When thallium-site mercury (Hg_{Tl}) in Tl3TaS4 in I-43m, no. 217 (1 in 12) is calculated with SCAN+rVV10, the net spin magnetization integrated over the cell is 0.999 μB and the highest spin magnetic moment among all atomic sites is 0.321 μB. We ran r²SCAN on a neutral Cr vacancy in Mn2Cr3FeO8 in R-3m (28-atom cell) and found that its net spin magnetization integrated over the cell is 2.002 μB and its highest spin magnetic moment among all atomic sites is 4.083 μB. When aluminum-site hafnium (Hf_{Al}) in chalcopyrite CuAlS2 (1 in 10) is calculated with r2SCAN+D3(BJ), the net spin magnetization integrated over the cell is 1 μB and the highest spin magnetic moment among all atomic sites is 0.448 μB. We ran r2SCAN+rVV10 on mercury-site manganese (Mn_{Hg}) in montroydite (HgO) in Pnma, no. 62 (1 in 16) (remark: doubtful: the moment doesn't fit the electron count, so bands are partly filled on this k-mesh) and found that its net spin magnetization integrated over the cell is 4.037 μB and its highest spin magnetic moment among all atomic sites is 3.355 μB. We ran r2SCAN+D4 on bromine-site sulfur (S_{Br}) in K3F2Br in Immm, no. 71 (1 in 5) and found that its net spin magnetization integrated over the cell is 1 μB and its highest spin magnetic moment among all atomic sites is 0.859 μB. We ran LDA on a neutral Ag interstitial in AgCr4AlS8 in F-43m (28-atom cell) (remark: not the ground state; doubtful: the moment doesn't fit the electron count, so bands are partly filled on this k-mesh) and found that its net spin magnetization integrated over the cell is 23.93 μB and its highest spin magnetic moment among all atomic sites is 2.750 μB. When NaMg7C12 in C2/m, no. 12 (close pair) is calculated with optB86b-vdW (remark: doubtful), the net spin magnetization integrated over the cell is 0.365 μB and the highest spin magnetic moment among all atomic sites is 0.028 μB. When aluminum-site cadmium (Cd_{Al}) (site 2 of 3) in ScIn2Al3N6 in Cm, no. 8 (1 in 9) is calculated with GGA-PBEsol, the net spin magnetization integrated over the cell is 0.961 μB and the highest spin magnetic moment among all atomic sites is 0.169 μB.